With DFT (PBEsol), we obtain for tetragonal Mg₂BC₂ (I4/mmm) a unit-cell volume of 114.3 Å³ and a number of atoms in the cell of 10.
Calculations on hexagonal calcium iridate (CaIrO₃) (P6₃22) with DFT-LDA yield a unit-cell volume (10 atoms) of 130.0 Å³.
Calculations on hexagonal chromium mononitride (CrN) (P6₃/mmc) with r2SCAN meta-GGA yield a unit-cell volume of 35.36 Å³ and a number of formula units Z of 2.
With DFT (PBE), we obtain for monoclinic BiSbTe₄ (C2/m) a unit-cell volume (12 atoms) of 411.6 Å³.
Calculations on cubic cobalt indium nitride Co₇InN₂ (Fm3̄m) with r2SCAN meta-GGA yield a unit-cell volume (40 atoms) of 427.2 Å³.
With HSE06 hybrid DFT, we obtain for rhombohedral Al₅P₄As (R3̄m) a unit-cell volume (hexagonal axes) of 491.1 Å³ and a number of formula units Z of 3.
With PET-OMat-S (machine-learned potential), we obtain for In4BAs5 (R3m) a unit-cell volume (hexagonal axes, Z = 3) of 796.1 Å³ and a volume per atom of 26.54 Å³.
Calculations on orthorhombic iridium ruthenium platinum silicide Ir₂RuPtSi₈ (Pmm2) with r2SCAN meta-GGA yield a unit-cell volume (12 atoms) of 183.7 Å³ and a volume per atom of 15.30 Å³.